DFT results

Formula, Symmetry, Case, experimental value, Functional, Remark, Result
Zr4CoPd4Pb4, P-42m, -, -, r²SCAN, -, density 10.30 g/cm³; energy relative to the most stable decomposition products 109 meV atom⁻¹; E_coh 4.72 eV atom⁻¹; density of states at the Fermi level 0.34 per eV per atom
SrZn3Si, I4mm, -, -, r²SCAN, -, density 5.381 g/cm³; ⟨dNN⟩ 2.662 Å; unit-cell parameter a 4.229 Å; unit-cell edge length c 10.76 Å; average distance from the Zn site to its first coordination shell 2.561 Å
a-O0.6667Hf0.1667Si0.1667, -, -, -, r2SCAN+rVV10, a learned potential made the glass, density 5.45 g/cm³
SrRu2S5, P-1, -, -, r²SCAN, -, density 5.20 g/cm³; energy relative to the most stable decomposition products 221 meV atom⁻¹; E_coh 4.57 eV atom⁻¹
La2Co4Cu5Ag, Pmmm, -, -, r²SCAN, -, density 8.31 g/cm³; E_coh 4.11 eV atom⁻¹; density of states at the Fermi level 0.469 per eV per atom
Cd3BeSe4, P-43m, -, -, r2SCAN+rVV10, -, density 5.47 g/cm³; energy relative to the most stable decomposition products 37 meV atom⁻¹; E_coh 3.07 eV atom⁻¹
Ag2V3SeS6, Amm2, -, -, r²SCAN, -, density 5.01 g/cm³
Si21Zr79 metallic glass, -, -, -, r²SCAN, a learned potential made the glass, density 6.11 g/cm³
AgGeSb2, P6_3/mmc, -, -, r2SCAN+rVV10, -, density 7.44 g/cm³; energy relative to the most stable decomposition products 225 meV atom⁻¹; E_coh 2.98 eV atom⁻¹; density of states at the Fermi level 0.45 per eV per atom
RuSi2, Cmce, -, -, PBEsol, -, density 6.30 g/cm³; energy relative to the most stable decomposition products -32 meV atom⁻¹
β-tin nitride, -, -, "Sn3N4 (γ, spinel, Fd-3m): density 7.42 g/cm³", r²SCAN, -, density 5.873 g/cm³; ⟨dNN⟩ 2.031 Å; unit-cell parameter a 8.848 Å; unit-cell edge length c 3.438 Å; avg. distance from Sn to its 4 NNs 2.039 Å
Zr2TiFe3, R-3m, -, -, r²SCAN, doubtful, density 6.949 g/cm³; ⟨dNN⟩ 2.702 Å; unit-cell parameter a 5.139 Å; unit-cell edge length c 12.47 Å; average distance from the Ti site to its 6 nearest neighbors 2.554 Å
Sc7In2N7, I4/mmm, -, -, PBEsol, -, density 5.10 g/cm³; energy relative to the most stable decomposition products 74 meV atom⁻¹; density of states at the Fermi level 0.12 per eV per atom
InVO4, Cmcm, -, InVO4 (phase not stated): density 4.61 g/cm³ (crystalline phase), r²SCAN, -, density 4.69 g/cm³; energy relative to the most stable decomposition products -44 meV atom⁻¹; E_coh 5.35 eV atom⁻¹
Sr6Ge, C2/m, -, -, r²SCAN, -, density 3.04 g/cm³; E_coh 2.35 eV atom⁻¹; density of states at the Fermi level 0.37 per eV per atom
LaMo2O6, P2_1, -, -, r2SCAN+U, -, density 5.64 g/cm³; energy relative to the most stable decomposition products 71 meV atom⁻¹
InMo(PO4)3, R-3, -, -, r²SCAN, -, density 3.43 g/cm³; energy relative to the most stable decomposition products 7 meV atom⁻¹; E_coh 5.29 eV atom⁻¹
KInTe2, I4/mcm, -, -, r2SCAN+rVV10, -, density 4.99 g/cm³; energy relative to the most stable decomposition products -91 meV atom⁻¹; E_coh 3.01 eV atom⁻¹
ZrGe2Si3N8, Pm, -, -, r²SCAN, -, density 4.259 g/cm³; ⟨dNN⟩ 1.775 Å; unit-cell parameter a 7.891 Å; cell length b 3.039 Å; unit-cell edge length c 7.914 Å; lattice parameter β (conventional cell) 117.2 °
CuCoScF7, P-1, -, -, r2SCAN+U, -, density 4.11 g/cm³; energy relative to the most stable decomposition products 40 meV atom⁻¹
CoZr4N5, I4/m, ferromagnetic (101) sheets with alternating magnetization, -, r²SCAN, -, density 7.024 g/cm³; ⟨dNN⟩ 2.231 Å
Ti3N, R-3c, -, -, r²SCAN, -, density 4.75 g/cm³; energy relative to the most stable decomposition products 27 meV atom⁻¹; E_coh 5.78 eV atom⁻¹; density of states at the Fermi level 0.75 per eV per atom
a-Zn0.4Al0.31Ga0.29O1.3, -, -, -, r2SCAN+rVV10, a learned potential made the glass, density 4.55 g/cm³
LiCuIn2Te4, I-4, -, -, r2SCAN+rVV10, -, density 5.42 g/cm³; energy relative to the most stable decomposition products 6 meV atom⁻¹; E_coh 3.17 eV atom⁻¹
Ni3FePt4, P4/mmm, -, -, r²SCAN, -, density 15.78 g/cm³; ⟨dNN⟩ 2.630 Å; unit-cell parameter a 2.713 Å; unit-cell edge length c 14.47 Å; average distance from the Ni site to its 12 nearest neighbors 2.655 Å
Li2CdZnIn2As2P2, Fmm2, -, -, r²SCAN, -, density 4.88 g/cm³; E_coh 2.76 eV atom⁻¹
RhPd3Cu4, I4/mmm, -, -, PBEsol, -, density 10.89 g/cm³; ⟨dNN⟩ 2.551 Å; unit-cell parameter a 4.188 Å; unit-cell edge length c 11.76 Å; average distance from the Pd site to its 12 nearest neighbors 2.692 Å
PtAu, P6_3/mmc, -, -, r²SCAN, -, density 19.92 g/cm³; ⟨dNN⟩ 2.814 Å; unit-cell parameter a 2.814 Å; unit-cell edge length c 9.532 Å; smallest separation between any gold atom and another atom 2.814 Å
Bi3SbTe6, P21/m, -, -, r2SCAN+rVV10, -, density 7.04 g/cm³; energy relative to the most stable decomposition products 43 meV atom⁻¹; E_coh 2.71 eV atom⁻¹
"a-HfLaOxNy (Hf:La = 64:36, O:N = 72:28)", -, -, -, r2SCAN+rVV10, a learned potential made the glass, density 8.31 g/cm³
Zn2P2O7 (zinc pyrophosphate), P2_1/c, -, "Zn2P2O7 (α, C2/c): density 4.13 g/cm³ (single crystal, X-ray density, X-ray diffraction)", r²SCAN, -, density 4.262 g/cm³; ⟨dNN⟩ 1.605 Å; unit-cell parameter a 4.530 Å; cell length b 9.760 Å; unit-cell edge length c 5.434 Å; lattice parameter β (conventional cell) 98.74 °
Tl3Sn2Bi4, Cccm, -, -, r2SCAN+rVV10, -, density 10.29 g/cm³; energy relative to the most stable decomposition products 32 meV atom⁻¹; E_coh 2.67 eV atom⁻¹; density of states at the Fermi level 0.42 per eV per atom